Simulation summary

Task: estimate the DFT-r2SCAN result for Sc2Ag2SnS6 in C2/m.
Answer: volume of the conventional unit cell 469.6 Å³, number of atoms in the cell 22 and volume per atom 21.34 Å³

Q: What does HISS give for Hf2Ti2CN3 in P3m1?
A: The volume of the conventional unit cell (Z = 1) is 84.83 Å³.

Q: What does rVV10 give for SnGe3Se2Te2 in R3m?
A: The volume of the conventional unit cell (hexagonal axes) is 674.2 Å³ and the number of atoms in the cell is 24.

Task: estimate the DFT-r2SCAN result for Pt5PdCo6 in Immm.
Answer: volume of the conventional unit cell (24 atoms) 319.6 Å³ and volume per atom 13.32 Å³

Task: estimate the r2SCAN+D3 result for MgCl2·2H2O in C2/m.
Answer: volume of the conventional unit cell (18 atoms) 219.4 Å³

Q: What does DFT-PBEsol give for cubic CsCdCl3 in Pm-3m?
A: The volume of the conventional unit cell (5 atoms) is 141.3 Å³ and the volume per atom is 28.26 Å³.

Task: estimate the PET-OMat-S (machine-learned potential) result for W2MnFe in P4/mmm.
Answer: volume of the conventional unit cell (4 atoms) 54.23 Å³

Q: What does DFT (LDA) give for NaCl-type ScSb?
A: The volume of the conventional unit cell (Z = 4) is 190.4 Å³.

Q: What does DFT-r2SCAN give for MgGa3Ge in P4/nmm?
A: The volume of the conventional unit cell is 188.6 Å³, the number of atoms in the cell is 10 and the volume per atom is 18.86 Å³.

Q: What does SCAN give for In3NPAs in Imm2?
A: The volume of the conventional unit cell (Z = 2) is 270.3 Å³ and the volume per atom is 22.52 Å³.

Q: What does PET-OMat-S+D3(BJ) (machine-learned potential) give for H3InO3 in P21/c?
A: The volume of the conventional unit cell (28 atoms) is 266.6 Å³.

Q: What does DFT-r2SCAN give for La3Si3Sb in P-1?
A: The volume of the conventional unit cell (Z = 8) is 1565 Å³ and the volume per atom is 27.94 Å³.

Task: estimate the SevenNet-0 (machine-learned potential) result for Y4Sc3GaC4O4 in Pm.
Answer: volume of the conventional unit cell 244.6 Å³ and number of atoms in the cell 16

Task: estimate the SevenNet-l3i5 (machine-learned potential) result for MgN2O6 in Pa-3.
Answer: volume of the conventional unit cell (Z = 4) 454.2 Å³ and volume per atom 12.62 Å³

Task: estimate the MACE-MPA-0 (machine-learned potential) result for LaFeSnN in P4/nmm.
Answer: volume of the conventional unit cell (Z = 2) 143.3 Å³

Q: What does r2SCAN+U give for Mn3O2F4 in C2/m?
A: The volume of the conventional unit cell is 419.8 Å³ and the number of formula units Z is 4.